DFT results

crystal & symmetry & case & method & mean linear thermal expansion coefficient at 300 K [10⁻⁶/K] & mean Grüneisen parameter at 300 K & heat capacity at constant pressure at 300 K [J/(mol K)] & entropy at 298.15 K [J/(mol K)] \\
\hline
zinc-blende SiGe & F-43m & at 6 GPa & PET-OMAD-S (machine-learned potential) & 1.625 & 0.285 & 42.30 & 51.00 \\